DFT results

1. Pr2SiO4CN2 in P-1, substitutional Ca on the Pr site: r2SCAN, against HSE06's band edges (remark: 4f levels left out) defect's deepest level, from the nearer band edge 0.94 eV, defect's acceptor level, above the valence-band top 0.94 eV
2. WSe3 in P4/ncc, -1% biaxial strain in the (001) plane: PBE+D3(BJ) hole mass (harmonic mean over directions) 0.825 m_e, energy relative to the unstrained cell 2.398 meV/atom, mean in-plane stress, positive in tension -1.359 GPa
3. lithium niobate in Pnma: PBE energy of formation -2.43 eV per atom [lab value: LiNbO3 (hexagonal, R3c): formation enthalpy -1365.2 kJ/mol (298 K)]
4. BeK4As2 in R-3m: HSE06 calculated least direct gap 1.63 eV
5. KSbO in P21/m: vdW-DF3-opt2 energy of formation -1.18 eV per atom
6. Bi2Si2O7 in C2/m: HSE06 calculated least direct gap 3.56 eV, density 6.35 g/cm³, energy above competing phases 60 meV/atom
7. MoTe2 with Sb impurities at 10^18.5 cm⁻³, grown at 650 °C under conditions corresponding to 0 on a scale from anion-poor (0) to anion-rich (1): VASP (PBEsol) (remark: in holes, at the solubility limit) log10 of the doping limit per cm³ 18.57
8. PtZrS4 in C2/m: PBE0@PBE calculated band gap 1.74 eV